{"compound": "Na3Ba2SrAs2P", "space_group": "Amm2", "method": "r2SCAN+rVV10", "average Bader charge of Na [e]": 0.77, "average Bader charge of Ba [e]": 1.23, "average Bader charge of Sr [e]": 1.38, "average Bader charge of As [e]": -2.02, "average Bader charge of P [e]": -2.12}
{"compound": "Mg3WN3", "space_group": "Cmcm", "method": "r2SCAN + SOC", "remark": "The undoped crystal's own electrons and holes change the coefficient by 10 μV/K or more up to 10²⁰ per cm³ at 300 K, up to 10²⁰ at 600 K and up to 10²¹ at 900 K, and the second set's often at heavier doping and lower temperature too. Those values, of which some even have their sign reversed, hang on the overlap, and on giving electrons and holes the same relaxation time. r2SCAN can close a real gap", "Seebeck tensor component Saa at 300 K without doping [μV K⁻¹]": 20, "Seebeck tensor component Saa at 600 K without doping [μV K⁻¹]": 28, "Seebeck tensor component Saa at 900 K without doping [μV K⁻¹]": 27, "Sb (undoped, 300 K) [μV K⁻¹]": 6, "Sb (undoped, 600 K) [μV K⁻¹]": 6, "Sb (undoped, 900 K) [μV K⁻¹]": 8}
{"compound": "ZnVO(SeO3)2", "space_group": "P2_1/c", "method": "r2SCAN+U shifted to the HSE06 gap", "refractive index along c* at a wavelength of 589 nm": 1.88, "refractive index nb at 589 nm": 1.92, "na(589 nm)": 1.96}
{"compound": "Hf3PtAl3Si2", "space_group": "P-62m", "method": "DFT-r2SCAN", "crystallographic density Dx [g/cm^3]": 9.616, "average nearest-neighbor distance [Å]": 2.622, "unit-cell edge length a [Å]": 6.707, "c-axis lattice parameter [Å]": 3.846, "average Pt-site bond length (9 nearest neighbors) [Å]": 2.619}
{"compound": "Ba2Ti3Nb4O18", "space_group": "P2_1/c", "method": "DFT-HSE06", "calculated smallest direct gap [eV]": 4.44, "calculated band gap with SOC [eV]": 4.35}
{"compound": "HfO2", "system": "Co migration by the interstitial mechanism, monoclinic, charge +2, unpaired electrons: 1", "method": "RPA+ on HSE06's orbitals", "remark": "If the spin changes on the way, to 3 unpaired electrons, the barrier in r2SCAN could be as low as 3.10 eV; If the spin changes on the way, to 3 unpaired electrons, the barrier in HSE06 could be as low as 2.89 eV; In earlier runs, with structures that HSE06 relaxed itself, its barrier was 3.42 eV, so r2SCAN's may not suit this or the later methods; this method missed its lab check", "migration energy barrier in the [1 0 1] direction [eV]": 3.68}
{"compound": "Y2Pd3Ag2", "space_group": "C2/m", "method": "DFT-r2SCAN", "real permittivity ε′ at 633 nm": -4.4, "imaginary dielectric function ε2(633 nm)": 13}
{"compound": "TlGa2NpBr6", "space_group": "P2_1/c", "method": "r2SCAN+U", "electric field gradient Vzz at Tl [×10²¹ V/m²]": 4.70, "(Vxx − Vyy)/Vzz at the Tl site": 0.74, "electric field gradient Vzz at Ga [×10²¹ V/m²]": 2.39, "(Vxx − Vyy)/Vzz at the Ga site": 0.58, "magnitude of CQ(Ga) [MHz]": 9.87, "highest-frequency Ga NQR line [MHz]": 5.21}